First-principles data

Be4Se3S (space group Pmn21, no. 31) | r²SCAN | volume of the conventional unit cell: 263.8 Å³ | number of formula units Z: 2
Li3Ir2 intermetallic (space group R-3m, no. 166) | r²SCAN | volume of the conventional unit cell (hexagonal axes, 15 atoms): 209.6 Å³ | volume per atom: 13.97 Å³
MgTi intermetallic (space group P-6m2, no. 187) | GGA-PBEsol | volume of the conventional unit cell (Z = 3): 114.3 Å³ | volume per atom: 19.05 Å³
NaRh3B (space group P6/mmm) | r²SCAN | volume of the conventional unit cell: 138.7 Å³ | number of formula units Z: 2